Calculated properties

Task: estimate the r2SCAN result for Pd8CuZn2 [C2/m].
Answer: E_above_hull 22 meV atom⁻¹, cohesion energy 3.87 eV atom⁻¹, density of states at the Fermi level 0.73 per eV per atom, bare electronic specific heat coefficient γ 18.9 mJ/(mol K²) and ρ_calc 11.01 g/cm^3

Q: What does r2SCAN give for tetragonal ZrGeTe [P4/nmm, #129]?
A: The E_above_hull is 0.0 meV atom⁻¹, the cohesion energy is 4.84 eV atom⁻¹, the density of states at the Fermi level is 0.22 per eV per atom, the bare electronic specific heat coefficient γ is 1.53 mJ/(mol K²), the ρ_calc is 6.76 g/cm^3 and the ΔH_f (incl. SOC) is -0.891 eV atom⁻¹.
In experiments on it, the density is 7.66 g/cm³ (tetragonal, X-ray density).